Calculated properties

| compound | symmetry | case | method | tensile surface stress averaged over directions [N/m] |
|---|---|---|---|---|
| intermetallic Ni3Pt | I4/mmm, #139 | (112) slab, outermost layer Ni3Pt, subsurface Ni3Pt | r²SCAN | 2.3 |
| Chevrel-phase Mo3Se4 | - | (01-12) slab, outermost layer Se, subsurface Se and Mo | r²SCAN | 0.1 |
| antiperovskite Sc3InN | Pm-3m | (110) surface, ending in half a plane of Sc over ScInN | r²SCAN | 1.1 |
| intermetallic Nb6MnRh | Pm-3, #200 | (110) slab, outermost layer half a plane of Nb, subsurface 2 Nb and MnRh | r²SCAN | 1.7 |
| intermetallic Mg5Ga2 | Ibam, #72 | (010) slab, outermost layer Mg, subsurface Ga | r²SCAN | 0.2 |
| wurtzite CuI | P6_3mc, #186 | (11-20) slab, outermost layer CuI, subsurface CuI | r2SCAN+rVV10 | 0.1 |
| orthorhombic BaF2 | Pnma | (001) surface, ending in F over Ba | r²SCAN | -0.6 |
| intermetallic Ni3Pt4Sn | I4/mmm, #139 | (101) slab, outermost layer half a plane of Sn, subsurface Pt | r²SCAN | 2.4 |
| Sr2Cu3O4Br2 | I4/mmm, #139 | (001) slab, outermost layer half a plane of Br, subsurface Sr | r²SCAN | 0.4 |
| Ba5Ag2 | C2/c | (110) surface, ending in Ba over Ag | r²SCAN | 0.2 |
| U2O2Te | I4/mmm, #139 | (101) slab, outermost layer U, subsurface O | r²SCAN | -0.1 |
| YCoGa | Pnma | (101) surface, ending in Y over YGa | r²SCAN | 1.4 |